formula  space group  functional  remark  adsorption energy E_ads of OH calculated with the HSE06 hybrid functional [eV]  adsorption energy E_ads of SH calculated with the HSE06 hybrid functional [eV]  HSE06-calculated ΔΔE_ads(OH − SH) [eV]
Cu₂ZrSe₃(201̄) surface  C2/m  the study of adsorption in HSE06 (starting from r2SCAN's structures)  at this coverage  0.37  0.69  -0.32